Q: What does r2SCAN shifted to the HSE06 gap give for orthorhombic Ba<sub>2</sub>VSe<sub>3</sub>F<sub>2</sub> [Pnma]?
A: The refractive index at long wavelengths is 2.26, the electronic permittivity is 5.11, the refractive index at 589 nm is 2.49, the birefringence at long wavelengths is 0.142, the birefringence at 589 nm is 0.145 and the onset of direct absorption at 1 per μm is 2.05 eV.

Q: What does r2SCAN+rVV10 shifted to the HSE06 gap give for monoclinic Rb<sub>2</sub>TlGe<sub>2</sub>Cl<sub>7</sub> [C2/m]?
A: The refractive index at long wavelengths is 2.07, the electronic permittivity is 4.29, the refractive index at 589 nm is 2.31, the birefringence at long wavelengths is 0.089, the birefringence at 589 nm is 0.292 and the onset of direct absorption at 1 per μm is 2.25 eV.

Task: estimate the r2SCAN shifted to the HSE06 gap result for orthorhombic K<sub>2</sub>CdAu<sub>4</sub>S<sub>4</sub> [Ibam].
Answer: refractive index at long wavelengths 2.38, electronic permittivity 5.67, refractive index at 589 nm 2.53, birefringence at long wavelengths 0.093, birefringence at 589 nm 0.118 and Abbe number 12

Q: What does r2SCAN+U shifted to the HSE06 gap give for NaAg2NiCl6 [P1]?
A: The refractive index at long wavelengths is 3.20, the electronic permittivity is 10.2, the refractive index at 589 nm is 1.81, the birefringence at long wavelengths is 1.129, the birefringence at 589 nm is 0.606 and the onset of direct absorption at 1 per μm is 0.72 eV.

Q: What does r2SCAN shifted to the HSE06 gap give for orthorhombic ZnTe<sub>2</sub>O<sub>5</sub> [Pbcn]?
A: The refractive index at long wavelengths is 2.13, the electronic permittivity is 4.52, the refractive index at 589 nm is 2.21, the birefringence at long wavelengths is 0.063, the birefringence at 589 nm is 0.078 and the Abbe number is 19.

Task: estimate the r2SCAN+U shifted to the HSE06 gap result for orthorhombic MnAl<sub>2</sub>TeO<sub>8</sub> [Cmmm].
Answer: refractive index at long wavelengths 2.09, electronic permittivity 4.36, refractive index at 589 nm 2.16, birefringence at long wavelengths 0.185, birefringence at 589 nm 0.218 and Abbe number 19

Q: What does r2SCAN+U shifted to the HSE06 gap give for monoclinic Fe<sub>2</sub>(OH)<sub>3</sub>Cl (ferrous hydroxychloride) [P2<sub>1</sub>/c]?
A: The refractive index at long wavelengths is 1.74, the electronic permittivity is 3.04, the refractive index at 589 nm is 1.77, the birefringence at long wavelengths is 0.013, the birefringence at 589 nm is 0.014 and the Abbe number is 37.

Task: estimate the r2SCAN shifted to the HSE06 gap result for tetragonal YCmV<sub>2</sub>O<sub>8</sub> [I-4m2].
Answer: refractive index at long wavelengths 2.04, electronic permittivity 4.15, refractive index at 589 nm 2.09, birefringence at long wavelengths 0.150, birefringence at 589 nm 0.161 and Abbe number 29